Computed values

[GLLB-SC] rocksalt calcium sulfide, (001) plane strained biaxially by -1.5%: hole conductivity effective mass (directional harmonic mean) = 0.580 mₑ
[r2SCAN] trigonal Cu2IrRh (No. 156): computed energy gap = 0.0 eV
[r2SCAN] orthorhombic Cu3In7S16Sn2 (No. 25): static dielectric constant κ = 14
[PBEsol with the coupling to phonons] tetragonal Ca2Ge2Sn (No. 127): γ = 6.81 mJ/(mol K²)
[r2SCAN] tetragonal C2HfNb (No. 123), 1/1 superlattice: e-ph resistivity at room temperature (I ∥ ab) = 28.00 μΩ-cm, phonon-limited electrical resistivity ρ_c at room temperature = 17.14 μΩ-cm, electron-phonon coupling parameter = 0.751, conduction-electron mean free path at room temperature = 5.024 nm
[r2SCAN+rVV10] triclinic Br2Na3Ni5O10 (No. 1) (remark: the magnetic order is undecided): total magnetic moment per atom = 0.0 μB/atom
[r2SCAN] LiMgIn2 (P4/mmm): electrical resistivity at 300 K = 7 μΩ-cm
[r2SCAN] scheelite calcium tungstate: electron density-of-states effective mass = 3.74 mₑ, smallest principal value of the conduction-band effective mass tensor = 3.10 mₑ, largest principal value of the conduction-band effective mass tensor = 6.26 mₑ, interband spacing to the next-higher band at the electron band edge = 0.46 eV, valence-band DOS effective mass = 6.41 mₑ, smallest principal effective mass of holes = 2.26 mₑ
[HSE06] monoclinic Ca3O9TiZr2 (No. 14): computed energy gap = 4.8 eV
[r2SCAN+rVV10] tetragonal BiSbTh (No. 139): total magnetic moment per atom = 0.0 μB/atom
[r2SCAN] monoclinic Ba3I8Ra5Te8 (No. 8): total magnetic moment per atom = 0.0 μB/atom
[PBEsol] trigonal AlInN2 (No. 156): hole conductivity effective mass (directional harmonic mean) = 0.401 mₑ
[WC] hexagonal nickel antimonide, under 5 GPa pressure (remark: doubtful): mean Fermi velocity ⟨v_F⟩ = 6.337 10⁵ m/s
[LDA] CaCu5-type Cu5Y (No. 191): D(E) averaged from about 0.2 eV below to about 0.2 eV above E_F = 0.523 states/eV per atom
[HSE06] NaAlSiC2 (P3m1): computed direct band gap = 3.52 eV, calculated density = 2.78 g/cm³
[r2SCAN] tetragonal BaKNbO4 (No. 107): total magnetic moment per atom = 0.0 μB/atom
[r2SCAN] tetragonal MnP2RuSr (No. 123): V/N = 19 Å^3/atom
[optB88-vdW] rhombohedral ClINi (No. 160), nanosheet, 1 monolayer (remark: doubtful): surface ionization potential (IP) = 5.0 eV
[r2SCAN] Y2PtAg (Fm-3m): fraction of incident solar radiation absorbed by a flat surface = 38 %, plasmonic FOM (−Re ε/Im ε) at 633 nm = 1.09, R at 633 nm = 58 %, visible light transmission (VLT) at 10 nm film thickness = 62 %
[r2SCAN] orthorhombic HoIn2Li (No. 63): calculated density = 7.33 g/cm³, decomposition energy ΔE_d (compound minus competing phases) = -7 meV/atom, electronic density of states at the Fermi level N(E_F) = 0.34 per eV per atom
[r2SCAN] trigonal beryllium silicon nitride (No. 156): calculated density = 3.22 g/cm³, energy of cohesion = 5.73 eV per atom [measured: BeSiN2 (wurtzite, P63mc): density = 3.24 g/cm³ (X-ray density)]
[PBE] monoclinic As4F2O9Si2 (No. 5): total magnetic moment per atom = 0.0 μB/atom
[r2SCAN] tetragonal Ir2MnSn (No. 139): V/N = 15 Å^3/atom
[HSE06] Li2HgSnSe4 (I-42m): computed energy gap = 1.8 eV [measured: Li2HgSnSe4 (Pmn21): band gap = 1.93 eV (single crystal)]